Calculated properties

According to r²SCAN, the (011) face of orthorhombic Ga₂Sc (Imma) has a surface formation energy of 1.16 J/m2. According to r²SCAN, the (10-14) face of rhombohedral Ta₃AlAg₃LaO₁₂ (R-3c) has a surface formation energy of 0.90 J/m2. According to r2SCAN+rVV10, the (20-1) face of monoclinic Ge₃AsP₂ (C2/m) has a surface formation energy of 0.16 J/m2. At the r2SCAN+rVV10 level, the (0001) face of rhombohedral C₂H₂B₃N₃ (R3m) shows a surface formation energy of 0.17 J/m2.